Within LDA (VWN), LaPd₂Pb [P4/mmm, No. 123] (remark: doubtful: it includes the strain energy of another functional's geometry) is found to have a mixing energy relative to LaPb₃ and LaPd₃ in the Pm-3m structure of 156.2 meV atom⁻¹.